Computed values

| Compound | Space group | Method | Work of adhesion to the MgO(001) surface from r2SCAN with the rVV10 van der Waals correction [J/m²] | γ_int with MgO(001) (r2SCAN+rVV10) [J/m²] | r2SCAN+rVV10 wetting ratio with MgO(001) |
|---|---|---|---|---|---|
| Y₂FeCo₂ | No. 71 | r²SCAN+rVV10 | 0.58 | 2.10 | 0.21 |